Simulation summary

Calculations on ZrTl2S3 (No. 11) with r²SCAN and r²SCAN+rVV10 yield a highest longitudinal-optic (LO) polar mode frequency of 345 cm⁻¹.

Calculations on HfZr2PbO8 (I-42m) (at 5 GPa) with DFT (r2SCAN) yield a softest optical mode frequency at q = 0 (negative if unstable) of 55.29 cm⁻¹, a relative permittivity εr (electronic contribution, averaged over directions) of 5.386, a static refractive index n(0) averaged over directions of 2.321 and an extraordinary minus ordinary refractive index of -0.140.

Calculations on Li on Sr's site in Sr2In2O5 (C2/m) (in the growth that favours it most) with r²SCAN with HSE06 band edges (remark: further charges may be stable) yield an E_f(q = +1, EF = E_VBM) of 1.78 eV, an E_f(q = 0, EF = E_VBM) of 1.37 eV and an E_f(q = -1, EF = E_VBM) of 2.41 eV.

With DFT (PBEsol), we obtain for NiIn2Co5 (No. 160) (biaxially strained by +2% in the (10-10) plane) a density of states within about 0.2 eV of the Fermi energy of 1.087 states/eV per atom, an electron spin polarization in an energy window around EF of -63.77 %, a largest local magnetic moment (spin contribution) of 1.862 μB, a strain energy of 6.607 meV per atom and a half-trace of the in-plane stress tensor (compression negative) of 3.832 GPa.

Calculations on N incorporated on the O sublattice (N_{O}) (site 3 of 6) in VZnSc2O6 (No. 1) (1-in-18 replacement) with DFT (r2SCAN) yield a M_tot per cell of 2 μB and a largest local magnetic moment (spin contribution) of 0.795 μB.

Calculations on UCa3O6 (No. 14) with r²SCAN+SOC yield a valence-band spin splitting of 0.00 meV, a valence-band spin-splitting constant of 0.00 eV Å, a conduction-band spin splitting of 0.00 meV and a spin-splitting coefficient α for conduction electrons of 0.00 eV Å.

Calculations on p-type conduction in β-AlAgO2 with r²SCAN+SOC (remark: The undoped crystal's own electrons and holes change the coefficient by 10 μV/K or more up to 10¹⁸ per cm³ at 900 K, and the second set's often at heavier doping and lower temperature too. Those values hang on the gap, and on giving electrons and holes the same relaxation time. r2SCAN usually makes a gap too narrow. HSE06 gives these bands a gap of 2.35 eV) yield a largest ratio of power factor to scattering time at 300 K of 11 ×10¹⁰ W/(m K² s), a largest ratio of power factor to scattering time at 600 K of 17 ×10¹⁰ W/(m K² s) and a largest ratio of power factor to scattering time at 900 K of 17 ×10¹⁰ W/(m K² s).

Calculations on CaSr2Ba3O6 (No. 12) with DFT (r2SCAN) yield a heat of formation of -2.85 eV per atom.

With rev-vdW-DF2, we obtain for Rb3TlCl4 (I4/mmm) (-3% biaxial strain in the (100) plane) a strain energy of 11.06 meV per atom and a half-trace of the in-plane stress tensor (compression negative) of -1.836 GPa.

Calculations on WO2F2 (Cmcm) with r²SCAN+rVV10 yield a mean on-site force constant Φii of W of 894 N/m, a mean on-site force constant Φii of O of 321 N/m and a mean on-site force constant Φii of F of 193 N/m.

Calculations on interstitial Au in amorphous InGaZnO4 (mean over sites) with hybrid DFT (HSE06) (remark: this method missed its lab check; a learned potential made the glass) yield an ε_vert(+2→+1) − E_VBM of 2.40 eV, an energy separation from the vertical +2 → +1 level up to the conduction band edge of 0.32 eV, an ε_vert(0→+1) − E_VBM of 1.65 eV, an energy separation from the vertical 0 → +1 level up to the conduction band edge of 1.06 eV, an ε_vert(-1→0) − E_VBM of 1.39 eV and an energy separation from the vertical -1 → 0 level up to the conduction band edge of 1.30 eV.

With r²SCAN+rVV10, we obtain for MgCaCl4 (No. 88) a volumetric mass density of 2.42 g/cc, a formation energy with respect to competing phases of 46 meV per atom and a crystal binding energy relative to isolated atoms of 4.00 eV per atom.

With DFT (r2SCAN), we obtain for NiCu2Zn (C2/m) an unscreened intraband plasma energy of 6.83 eV, a lowest principal unscreened plasma frequency of 5.95 eV, a lowest plasmon energy of 10.91 eV, a localised surface plasmon Q factor (−ε1/ε2) for 633 nm light of 0.58, a percentage of solar radiation absorbed by an opaque slab of 31 % and a daylight transmittance of a 10 nm film of 28 %.

With DFT (r2SCAN), we obtain for Ti5Si3Te (No. 14) a weighted surface energy γ̄ (Wulff shape) of 0.57 J/m², an area fraction of the dominant facet family in the Wulff shape of 77 %, a flatness of the Wulff construction of 6.03, a Wulff shape elongation of 1.03, a sphericity of the Wulff shape of 0.55 and an E_form (5 nm NP) of -0.669 eV per atom.

Calculations on MgSrAsF (No. 129) with DFT (r2SCAN) yield a per-axis rms displacement of Sr atoms from equilibrium at 0 K of 0.044 Å, a per-axis rms displacement of Mg atoms from equilibrium at 0 K of 0.056 Å, a per-axis rms displacement of As atoms from equilibrium at 0 K of 0.043 Å and a per-axis rms displacement of F atoms from equilibrium at 0 K of 0.064 Å.

With PET-OMat-S (machine-learned potential), we obtain for Pd2Ni3Rh (No. 123) a V/N of 13.0 Å³/atom.